{"formula": "HfSnS₄", "sg": "C2/m", "xc": "r²SCAN+D3(BJ)", "mean atomic volume [Å³/atom]": 23}
{"formula": "Ba₃P₆O₆N₈", "sg": "P-3", "case": "hydrogen at an interstitial site, at the allowed chemical potentials that minimize its formation energy", "xc": "r²SCAN with HSE06 band edges", "formation energy in the +1 charge state with the Fermi level at the valence band maximum [eV]": -0.98, "formation energy in the -1 charge state with the Fermi level at the valence band maximum [eV]": 4.45}
{"formula": "Fd-3m SrPd₂(111)/I4/mcm CuAl₂(110) junction", "xc": "r²SCAN+rVV10", "work of separation W_sep [J/m²]": 2.16, "shortest interatomic distance across the interface [Å]": 2.41, "contact potential difference [eV]": -1.58}
{"formula": "RuRh₂", "sg": "I4/mmm", "xc": "r²SCAN", "reflectivity at 450 nm [%]": 77, "reflectivity at 550 nm [%]": 81, "reflectivity at 633 nm [%]": 80, "reflectivity at 650 nm [%]": 80}